crystal; symmetry; theory; remark; result
melt-quenched amorphous Y₀.₈₁Ti₀.₁₉Ox; -; r²SCAN+rVV10; a learned potential made the glass; "gravimetric density 4.999 g cm⁻³; E 112.481 GPa; mean number of nearest neighbours around a cation 6.190; bond length (mean) 2.236 angstrom; formation energy -3.757 eV/atom"
Ni₂FeAsO₆; R3, No. 146; r²SCAN+U; -; "rms vibrational amplitude of nickel along a single axis at T = 0 K 0.037 angstrom; rms vibrational amplitude of iron along a single axis at T = 0 K 0.038 angstrom; rms vibrational amplitude of arsenic along a single axis at T = 0 K 0.031 angstrom; rms vibrational amplitude of oxygen along a single axis at T = 0 K 0.051 angstrom"
Y₁₁Mg₉Pd₄; Cmmm, No. 65; r2SCAN meta-GGA; -; ΔE_f -0.40 eV/atom
La₄MgZn₂; R-3m, No. 166; r2SCAN meta-GGA; -; "resistivity–mean free path product along the worst axis 25.5 ×10⁻¹⁶ Ω m²; degree of spin polarization of the current 2 %"
FeGa2S5; Pnnm; r²SCAN+rVV10; -; "volumetric mass density 3.45 g cm⁻³; formation energy ΔE_cp relative to the most competing phases 116 meV per atom; E_coh 3.90 eV/atom; DOS at the Fermi level 0.19 per eV per atom"
(100)-oriented Cu₂Te₃ surface; Pmma, No. 51; r2SCAN meta-GGA; -; surface energy 0.25 J m-2
W₆Al₂C₅; P6₃/mmc, No. 194; r2SCAN meta-GGA; -; "shear modulus μ 204 GPa; E 494 GPa"
Sc₂In₃PuTe₆; C2/m, No. 12; r²SCAN+rVV10; -; "energy above the convex hull 40 meV per atom; E_coh 3.90 eV/atom; volumetric mass density 6.33 g cm⁻³; formation energy per atom including spin-orbit coupling -0.955 eV/atom"